AlGa$_{3}$N$_{3}$As (No. 8) was studied in DFT-HSE06, where its volume of the conventional unit cell equals 218.1 Å³ and its number of atoms in the cell equals 16.
Within DFT (LDA), InGaS$_{2}$Se (No. 8) is found to have a volume of the unit cell (Z = 2) of 233.9 Å³.
Within PET-OMat-S (machine-learned potential), TiSi$_{4}$C$_{5}$ (No. 160) is found to have a unit cell volume (hexagonal axes) of 331.4 Å³, a number of formula units Z of 3 and a volume per atom of 11.05 Å³.
Within DFT-r2SCAN, Ta$_{3}$V$_{3}$CN$_{2}$ (No. 156) is found to have a cell volume of 108.9 Å³ and a number of formula units Z of 1.
Ta$_{3}$As$_{2}$P (No. 44) was studied in MACE-MPA-0 (machine-learned potential), where its unit cell volume (24 atoms) equals 403.3 Å³.
Within DFT-r2SCAN, Ti2AlSi2Ge (C2) is found to have a unit-cell volume (12 atoms) of 180.5 Å³.
Within PET-MAD-S 1.6 (machine-learned potential), ordered HgS$_{0.875}$Se$_{0.125}$ (No. 156) is found to have a unit cell volume (16 atoms) of 425.3 Å³ and a volume per atom of 26.58 Å³.
Within DFT-r2SCAN, Ca$_{2}$GeTe$_{2}$F$_{2}$ (No. 115) is found to have a unit cell volume (7 atoms) of 164.4 Å³ and a volume per atom of 23.48 Å³.
Sc$_{2}$Te$_{3}$ (No. 167) was studied in DFT-r2SCAN, where its cell volume V (hexagonal axes, 30 atoms) equals 918.4 Å³ and its volume per atom equals 30.61 Å³.
Zr$_{3}$Ge (No. 221) was studied in DFT-r2SCAN, where its unit cell volume (Z = 1) equals 81.43 Å³ and its volume per atom equals 20.36 Å³.
MnCoB$_{3}$ (No. 63) was studied in DFT-r2SCAN, where its unit cell volume (20 atoms) equals 154.0 Å³ and its volume per atom equals 7.700 Å³.
Within PET-OMat-S (machine-learned potential), TaMnGe$_{4}$ (No. 12) is found to have a unit-cell volume (Z = 2) of 184.3 Å³.
CuCd$_{2}$O$_{3}$ (No. 15) was studied in r2SCAN+U, where its volume of the conventional unit cell (Z = 4) equals 291.6 Å³.
zinc-blende ZnS (F-43m) was studied in PET-OMat-S (machine-learned potential), where its unit cell volume equals 161.6 Å³ and its number of atoms in the cell equals 8.
Within DFT-HSE06, AgCd$_{2}$GaTe$_{4}$ (No. 121) is found to have a conventional cell volume (Z = 2) of 529.6 Å³.
AgAlTe$_{2}$ (No. 122) was studied in SCAN, where its conventional cell volume (Z = 4) equals 484.0 Å³ and its volume per atom equals 30.25 Å³.